Simulation summary

When Chevrel-phase Mo6S8Tm is calculated with r2SCAN, the elastic constant (C15) is 5.9 GPa.
When Al4LaSr in F-43m is calculated with r2SCAN, the shear modulus is 44.0 GPa, the Young's modulus is 106 GPa, the Poisson ratio is 0.21, the density is 4.05 g/cm³, the hydrostatic bulk modulus is 60.8 GPa and the universal anisotropy index is 0.01.
When a neutral vacant selenium site in GdSe2Tl in R-3m (selenium chemical potential at its upper limit) is calculated with r²SCAN+rVV10, the defect formation energy is 4.40 eV.
When Zr2TiNb6 in Fmmm (at 6 GPa) is calculated with HSEsol, the theoretical band gap is 0.00 eV.
When Nb5RuSiGe in P-4m2 (2 + 2 superlattice) is calculated with MACE-MPA-0 (machine-learned potential), the energy of formation is -0.36 eV per atom.
We ran r2SCAN on Pd5ZnAl2 in I4/mmm and found that its volume is 14.3 Å³ per atom.
When AlAsGaN in P3m1 is calculated with PET-OMAD-S (machine-learned potential), the volume is 16.5 Å³ per atom.
We ran r2SCAN on KZn4As3 in R-3m and found that its theoretical band gap is 0.34 eV.